First-principles data

LDA run on orthorhombic AlGaInP3 (space group No. 44) finished: theoretical electronic band gap = 1.17 eV